Computed values

According to r²SCAN + spin-orbit coupling, electrons in the conduction band of trigonal ScAg₂YO₄ (space group #164) has a maximum power factor divided by relaxation time at 300 K of 4.1 ×10¹⁰ W/(m K² s) and a maximum power factor divided by relaxation time at 600 K of 10 ×10¹⁰ W/(m K² s).

At the r²SCAN+rVV10 level, TeO₂(101) (paratellurite structure) covered by Ag(111) (remark: this method failed a lab check: a work of adhesion's change between two substrates) shows an ideal work of separation of 0.590 J/m2, a Wad (capped at 2γ_metal) of 0.589 J/m2 and a Young's contact angle of 122 degrees.

At the DFT-r2SCAN level, trigonal La₃OS₂ (space group #164) shows a real part of the dielectric constant at a wavelength of 633 nm of -4.6 and an ε2 at 633 nm of 2.6.

According to HSE06 + spin-orbit coupling, holes in rock-salt LaP (space group Fm-3m) has a thermoelectric power (TEP) at 300 K with doping of 1e+18 per cubic centimetre of -59 μV/K, a thermoelectric power (TEP) at 300 K with doping of 1e+19 per cubic centimetre of 178 μV/K, a thermoelectric power (TEP) at 300 K with doping of 1e+20 per cubic centimetre of 91 μV/K and a thermoelectric power (TEP) at 300 K with doping of 1e+21 per cubic centimetre of 48 μV/K.

According to DFT-HSE06, a (100) slab of orthorhombic Bi₂O₂S (space group #58) (5.7 Å film) has a theoretical direct band gap of 2.304 eV.

At the r²SCAN with HSE06 band edges level, a N self-interstitial (Nᵢ) in orthorhombic BeGeN₂ (space group #33) shows a no-phonon line energy for hole trapping by the defect in charge state -1 of 2.71 eV, a lattice relaxation energy for hole capture by the -1 charge state of 1.02 eV, a PL peak position for radiative hole capture by the -1 charge state of 1.69 eV and a luminescence band width at 300 K for capture of a hole by the defect with charge -1 of 0.73 eV.

At the DFT-r2SCAN level, tetragonal SnAlAu (space group #129) shows a width of the hyperbolic region of 0.00 eV and an average interband ε₂ between 800 and 2500 nm of 32.

At the r²SCAN+U level, monoclinic Cr₃AlCa₆Si₆O₂₄ (space group #15) shows a nearest-neighbour bond length d(Si–O) of 1.64 Å, a nearest-neighbour bond length d(Al–O) of 1.93 Å, a nearest-neighbour bond length d(Cr–O) of 1.99 Å and a nearest-neighbour bond length d(Ca–O) of 2.34 Å.

According to HSE06 + spin-orbit coupling, electrons in the conduction band of tetragonal BeHgTe₂ (space group #122) has a maximum power factor divided by relaxation time at 300 K of 16 ×10¹⁰ W/(m K² s), a maximum power factor divided by relaxation time at 600 K of 46 ×10¹⁰ W/(m K² s) and a maximum power factor divided by relaxation time at 900 K of 76 ×10¹⁰ W/(m K² s).

According to r²SCAN+rVV10, PdAuTe4 (space group C2/m) has a Drude plasma frequency of 5.23 eV, a r.m.s. Fermi speed of 7.92 ×10⁵ m/s, a λ × ρ0 of 15.5 ×10⁻¹⁶ Ω m², a lowest plasma frequency ωp of 3.60 eV, a maximum plasma frequency of 5.97 eV and a best-axis ρλ of 12.5 ×10⁻¹⁶ Ω m².

According to DFT-r2SCAN, orthorhombic CdAs (space group #61) has an average QTAIM atomic volume of Cd of 21.6 Å³ and an average QTAIM atomic volume of As of 26.3 Å³.

According to DFT (LDA), orthorhombic Zn₂Cd₂MgO₅ (space group #44) has a theoretical direct band gap of 0.356 eV.